Simulation summary

K(O2)4 (P1, triclinic) by hybrid DFT (HSE06) => computed band-gap energy 0.84 eV
Nb3Pd2 (I4/mmm, tetragonal), (001) plane strained biaxially by +3%, remaining dimensions unchanged by TPSS => computed band-gap energy 0.00 eV
silver pyrosilicate (P2/c, monoclinic) by hybrid DFT (HSE06) => computed band-gap energy 1.45 eV
In2Si0.2Ge1.8O7 (C2/m, monoclinic), random alloy by hybrid DFT (HSE06) => computed band-gap energy 3.93 eV
NaHg2O2Cl (P6_222, hexagonal) by hybrid DFT (HSE06) => computed band-gap energy 3.40 eV
Fe3AlN4 (R3m, rhombohedral), +2.4% equibiaxial strain in (0001) by DFT-PBEsol => computed band-gap energy 0.00 eV
Sc4IrGe8 (Pmm2) by DFT (r2SCAN) => computed band-gap energy 0.00 eV
Ba3Te2Se (P-3m1, trigonal) by GW (G0W0 from r2SCAN) => computed band-gap energy 3.06 eV
magnesium chloride, sheet, +0.5% in-plane biaxial strain by HSE12s => computed band-gap energy 7.65 eV
Y4PdAl12 (Im-3m) by DFT (r2SCAN) => computed band-gap energy 0.00 eV
ScHfRuCo (F-43m) by hybrid DFT (HSE06) => computed band-gap energy 0.00 eV
gold(I) sulfide (P4/nmm, tetragonal) by hybrid DFT (HSE06) => computed band-gap energy 0.31 eV
hexagonal sodium carbonate by hybrid DFT (HSE06) => computed band-gap energy 5.13 eV
BaZn3(CO3)4 (R32) by hybrid DFT (HSE06) => computed band-gap energy 5.90 eV
Ca2Co4Si2GeSb (Amm2, orthorhombic) by PBEsol+DMFT => computed band-gap energy 0.00 eV
CaLiGa3 (I-4m2, tetragonal) by hybrid DFT (HSE06) => computed band-gap energy 0.00 eV